Simulation summary

Within r2SCAN+rVV10, SeBr2 (Fd-3m) is found to have an interband absorption onset energy of 1.00 eV, a fraction of incident sunlight absorbed by an opaque specimen of 68 %, a visible light transmittance of a 10 nm film of 55 % and a mean imaginary dielectric constant ε₂ due to interband transitions at wavelengths of 800 to 2500 nm of 3.1.